{"formula": "W2Co5Ir5", "sg": "Pmmm", "case": "1 + 1 superlattice", "xc": "DFT-PBEsol", "density [g/cm³]": 17.70, "mean distance to the nearest neighbour [Å]": 2.579, "lattice constant a [Å]": 3.648, "lattice constant b [Å]": 3.757, "lattice constant c [Å]": 11.11, "mean distance from Ir to its 12 nearest neighbours [Å]": 2.625}
{"formula": "GaTe4Y5", "sg": "I4/m, No. 87", "xc": "r2SCAN+rVV10", "absorption of a small sphere in water (400 to 700 nm) [μm²/μm³]": 18, "absorption of a small sphere in water (700 to 1350 nm) [μm²/μm³]": 11}
{"formula": "FeO12V5", "sg": "P1, No. 1", "xc": "r2SCAN+U", "energy above hull [meV/atom]": 48, "density [g/cm³]": 3.43}
{"formula": "CdKPS4", "sg": "I-4, No. 82", "xc": "DD-RSH-CAM", "calculated smallest direct gap [eV]": 5.163}
{"formula": "HfPd5Zr2", "sg": "Pbam, No. 55", "xc": "DFT-r2SCAN", "width of hyperbolic range [eV]": 0.00, "mean interband ε2 from 800 to 2500 nm": 39}
{"formula": "Cd(HSO4)2", "sg": "P21/c", "xc": "r2SCAN+rVV10", "mean Bader charge (Cd) [e]": 1.51, "mean Bader charge (H) [e]": 0.68, "mean Bader charge (S) [e]": 4.08, "mean Bader charge (O) [e]": -1.38}
{"formula": "AgMnF4·4H2O", "sg": "P21/m", "xc": "r2SCAN+U+rVV10", "electrons per atom (filled shells, Ag 4d)": 9.9, "band centre from the valence band top (filled shells, Ag 4d) [eV]": -1.27, "electrons per atom (filled shells, Mn 3d)": 4.8, "band centre from the valence band top (filled shells, Mn 3d) [eV]": -4.96, "electrons per atom (filled shells, O 2p)": 5.0, "band centre from the valence band top (filled shells, O 2p) [eV]": -5.90}
{"formula": "CoNi5", "sg": "Cmmm, No. 65", "xc": "r2SCAN + spin-orbit coupling", "spin magnetisation [T]": 1.05}